compound & symmetry & functional & result \\
\hline
Hf2FeCu & Fm-3m & PBEsol & cell volume (16 atoms) 250.3 Å³ \\
Sb4O2S2TeSe & Cm & rVV10 & cell volume (Z = 2) 497.8 Å³ \\
PtFe6Ni7 & P4/mmm & r2SCAN & conventional cell volume 161.1 Å³; number of atoms in the cell 14 \\
NbSiC2 & P3m1 & MACE-MPA-0 (machine-learned potential) & cell volume 50.34 Å³; number of formula units Z 1; volume per atom 12.58 Å³ \\
monoclinic Sc3O4 & Cc & r2SCAN & cell volume (Z = 16) 1430 Å³ \\
Ti3AlC2 & P63/mmc & r2SCAN & unit cell volume 152.0 Å³; number of atoms in the cell 12; volume per atom 12.67 Å³ \\
rhombohedral W3Ti2Zr2N7 & R3m & PET-OMat-S (machine-learned potential) & cell volume V (hexagonal axes) 446.2 Å³; number of atoms in the cell 42 \\
tetragonal MoWV2Ta2 & P4mm & vdW-DF3-opt2 & volume of the unit cell 92.79 Å³; number of formula units Z 1; volume per atom 15.47 Å³ \\
cubic NaAsF6 & Fm-3m & r2SCAN+rVV10 & cell volume (32 atoms) 503.0 Å³ \\
monoclinic Ga7BN8 & Cm & r2SCAN & volume of the unit cell 338.9 Å³; number of atoms in the cell 32 \\
tetragonal RuFeCa2B2 & P-4m2 & r2SCAN+rVV10 & conventional cell volume (6 atoms) 112.6 Å³; volume per atom 18.77 Å³ \\
BaSn2O3 & Cmcm & MACE-MPA-0 (machine-learned potential) & unit-cell volume (24 atoms) 524.0 Å³ \\